DFT (r2SCAN) run on YNi4SnAl2 (space group R-3m) finished: cell volume (hexagonal axes) = 373.6 Å³, number of formula units Z = 3
DFT (r2SCAN) run on monoclinic Ru2Sc2C3 (space group C2/m) finished: cell volume (Z = 2) = 175.7 Å³
PET-OMat-S+D3(BJ) (machine-learned potential) run on La4Pt4IBr3 (space group Cm) finished: cell volume = 714.5 Å³, number of formula units Z = 2
DFT (r2SCAN) run on tetragonal SnAuPd6 (space group P4/mmm) finished: cell volume = 126.2 Å³, number of formula units Z = 1